compound  symmetry  theory  abs. cross section per particle volume (small sphere in water, 400–700 nm) [μm²/μm³]  abs. cross section per particle volume (small sphere in water, 700–1350 nm) [μm²/μm³]
TiMoAs4  #8  r2SCAN  7.5  2.4
Rb(O2)2  Cmce  r2SCAN  0.09  12